We ran HSE on gadolinium tungstate (Gd2W3O12) (space group Pbcn, No. 60) and found that its computed Eg (direct) is 6.24 eV.
We ran r²SCAN on ordered Cs0.5Rb0.5Bi (space group P2_1, No. 4) and found that its bulk modulus K is 11 GPa.
We ran TM on germanium incorporated on the lithium sublattice (Ge_Li) in lithium niobite (LiNbO2) (space group P6_3/mmc, No. 194) (1 of 8 replaced) and found that its computed largest energy gap near the Fermi level is 1.687 eV and its computed gap between the highest occupied and lowest unoccupied levels is 0.000 eV.
We ran r²SCAN+rVV10 on ScPt3(100) (Pm-3m)/RbCaF3(100) (Pm-3m) (remark: this method failed a lab check: work of separation) and found that its work of separation W_sep is 0.927 J/m².
We ran r²SCAN on CaPd2Si2 (space group I4/mmm, No. 139) and found that its Vzz at the Ca nucleus is -0.34 ×10²¹ V/m², its EFG asymmetry (Ca) is 0.00, its Ca quadrupolar coupling magnitude is 0.334 MHz, its frequency of the uppermost Ca NQR line is 0.072 MHz, its Vzz at the Si nucleus is 0.64 ×10²¹ V/m² and its EFG asymmetry (Si) is 0.00.
When GaRe3 (space group Fm-3m, No. 225) is calculated with r²SCAN-L (remark: doubtful), the average vF is 3.363 10⁵ m/s.
We ran r²SCAN on lithium aluminum oxide (LiAlO2) (space group P4_12_12, No. 92) and found that its mass density is 2.63 g/cm^3, its energy above the convex hull of competing phases is 11 meV per atom and its energy of cohesion is 5.67 eV atom⁻¹. In the lab, it shows a density of 2.605 g/cm³ (γ).
When NaInS2 (space group R-3m) is calculated with r²SCAN, the enthalpy of formation is -1.11 eV atom⁻¹.
When Ca3Cu2Mg (space group P4/mmm, No. 123) is calculated with r²SCAN (remark: without LO-TO splitting), the highest optical phonon frequency at Γ is 209 cm-1.
When electrons in BaMoON2 (space group C2221) is calculated with HSE06 + SOC, the Seebeck coefficient S at T = 900 K and doping concentration 1e+18 cm⁻³ is -657 μV/K, the Seebeck coefficient S at T = 900 K and doping concentration 1e+19 cm⁻³ is -459 μV/K, the Seebeck coefficient S at T = 900 K and doping concentration 1e+20 cm⁻³ is -266 μV/K and the Seebeck coefficient S at T = 900 K and doping concentration 1e+21 cm⁻³ is -112 μV/K.
We ran r²SCAN on Ti2Ir (space group Cmcm) and found that its λ at the reflectance dip is 420 nm and its reflectance at the dip is 50 %.
We ran DD-RSH-CAM on a native potassium interstitial (K_i) in AlAs2K3 (space group P-1, No. 2) and found that its (+/0) defect level above the top of the valence band is 1.43 eV and its donor ionization energy (+/0) is 0.18 eV.
When Ca2As3 (space group P2/c) is calculated with HSE, the computed bandgap energy is 0.65 eV.
We ran r²SCAN on Co2InTi2 (space group Cmmm, No. 65) and found that its N(EF) is 0.57 per eV per atom.
We ran r²SCAN+rVV10 with HSE06 band edges on antisite tellurium on the molybdenum sublattice (Te_Mo) in MoO6TeZn (space group P2_12_12, No. 18) and found that its zero-phonon line energy E_ZPL for capture of a hole by the defect with charge -2 is 2.40 eV, its structural relaxation energy after a defect of charge -2 captures a hole is 0.61 eV, its mean phonon energy ħω for hole capture at q = -2 is 43 meV, its lower limit on the Huang–Rhys factor for hole capture by a center of charge -2 is 14.2, its classical NMP hole-capture barrier (initial charge state -2) is 1.32 eV and its luminescence band maximum for radiative capture of a hole by the defect with charge -2 is 1.79 eV.
When rocksalt lead polonide is calculated with r²SCAN+rVV10 and r²SCAN, the Raman efficiency of the strongest peak is 0 ×10⁻⁹ per cm per sr, the Raman efficiency (total) is 0 ×10⁻⁹ per cm per sr and the average ion-clamped dielectric constant is 35.01.
We ran r²SCAN on AuCu3Ga4Y2 (space group P-4m2, No. 115) and found that its shear modulus G is 38.1 GPa, its tensile modulus is 102 GPa, its Poisson's ratio is 0.34, its mass density is 8.05 g/cm^3, its hydrostatic bulk modulus is 105 GPa and its universal anisotropy index (5G_V/GR + KV/KR − 6) is 0.90.
We ran PET-OMat-S (machine-learned potential) on AuNi2Pd9 (space group P4/mmm, No. 123) and found that its bulk modulus K is 158 GPa.
When AgGa (space group P-6m2, No. 187) is calculated with r²SCAN, the real part of the dielectric constant at a wavelength of 633 nm is -30 and the dielectric loss factor ε″ at 633 nm wavelength is 21.
When ClO2SbZn (space group P2_1/m, No. 11) is calculated with r²SCAN+rVV10 shifted to the HSE06 gap, the direct optical absorption onset E_onset at 1 μm⁻¹ is 4.30 eV, the computed excess of the optical onset over the energy gap is 0.40 eV, the direct optical absorption onset E_onset at 10 μm⁻¹ is 4.81 eV, the 589 nm absorption coefficient due to k-conserving transitions is 0.00 per μm and the ideal solar conversion efficiency of a 0.5 micron thick PV cell without phonon-assisted absorption is 0.0 %.
We ran r²SCAN+rVV10 on the (110) facet of aluminium telluride (Al2Te3) (space group Cc, No. 9) (remark: may be polar) and found that its surface energy per unit area is 0.57 J/m².
When K3Pb2CeSe6 (space group C2/m) is calculated with r²SCAN+rVV10, the computed band-gap energy (incl. SOC) is 0.00 eV.
We ran r²SCAN+rVV10 on the (013) surface of Mn3FeGe2 (space group Amm2) and found that its surface energy per unit area is 1.43 J/m².
We ran r²SCAN on BF6HRb2 (space group Cm, No. 8) and found that its enthalpy of formation is -2.89 eV atom⁻¹.